Simulation summary

Ca6Co3RuO12 [R32] was studied in r2SCAN+U, where its maximum magnetic moment on an individual atom equals 2.58 Bohr magnetons, its μ_0M_s equals 0.00 T and its magnetic energy difference ΔE = E_other − EFM (lowest-energy other order) equals -8 meV per magnetic atom.

Within r2SCAN+U, MgCu16Gd7O32 [P1, #1] (remark: the magnetic order is undecided) is found to have a maximum magnetic moment on an individual atom of 6.89 Bohr magnetons, a μ_0M_s of 1.06 T and a magnetic energy difference ΔE = E_other − EFM (lowest-energy other order) of 0.0 meV per magnetic atom.